Compound  Symmetry  Method  Density of states at the Fermi level [per eV per atom]
Mg₈Ag₆Zn  #148  r2SCAN  0.43
Sr₂Pd₃CuGe₄  #115  r2SCAN  0.48
Nb₄VSn₂  #166  r2SCAN  0.55
Zr₆Ru₅Zn  #71  r2SCAN  0.34
Rh₅ZnGa₄  #123  r2SCAN  0.18
CaLa₃Ga₂  #26  r2SCAN  0.74
PdP₄  #14  r2SCAN  0.47
Ti3Ni3Pt2  Pmmm  r2SCAN  0.61
Gd₄PtCd  #216  r2SCAN  0.79
Ta₂Ga₃  #12  r2SCAN  0.38
ScZr₂  #63  r2SCAN  1.00
Sr₃Pt₇Ga₂  #166  r2SCAN  0.36
Ag₂MnAsSe₄  #82  r2SCAN+rVV10  0.076
CoPdAs₆  #12  r2SCAN  0.39
Ca2BiIrO6  P21/c  r2SCAN  0.30
Ni₂P₅O₁₆  #13  r2SCAN+U  0.15